DFT (r2SCAN) run on HfIrPtZn [F4̄3m, #216] finished: interband ε2 (3 eV) = 12, interband ε2 (5 eV) = 12
DFT (r2SCAN) run on Ag3Al4 [Imm2] finished: states at the Fermi level = 0.35 per eV per atom
hybrid DFT (HSE06) run on La2AgIrO6 [R-3] finished: sizes of the largest moments within atomic spheres (Ir) = 0.92 μB
DFT (r2SCAN) run on Tb3Ni13B2 [P6/mmm] finished: states at the Fermi level = 0.52 per eV per atom
r2SCAN+rVV10 run on C₁₂H₁₂CoN₈O₂ [P2₁/c, #14] finished: electron mass (at 6° from the normal to the ab plane) = 6.7 m_e, electron mass (along b) = 20 m_e, electron mass (at 6° from a) = 28 m_e
DFT (r2SCAN) run on Ge(PO₄)(OH) [P2₁/c, #14] finished: electrons per atom (filled shells, P 3p) = 1.1, band centre from the valence band top (filled shells, P 3p) = -5.45 eV, electrons per atom (filled shells, O 2p) = 5.0, band centre from the valence band top (filled shells, O 2p) = -3.14 eV
DFT (r2SCAN) run on V5Ge3 [P63/mcm], (11-21) surface finished: surface energy = 1.93 J/m²
hybrid DFT (HSE06) run on CsBiN [C2/m] (remark: doubtful: it includes the strain energy of another functional's geometry) finished: formation energy = -0.21 eV per atom